Computed values

Calculations on La2HgS4 (space group C2/m) with r²SCAN+rVV10 yield a ΔE_hull of 40 meV per atom, a cohesive energy E_c of 4.91 eV per atom, a theoretical density of 5.08 g/cc and a heat of formation with spin-orbit effects included of -1.847 eV per atom.

With r²SCAN+rVV10, we obtain for Ra2SrBi2 (space group Cmc21) a ΔE_hull of 16 meV per atom, a cohesive energy E_c of 3.13 eV per atom, a theoretical density of 6.58 g/cc and a heat of formation with spin-orbit effects included of -1.042 eV per atom.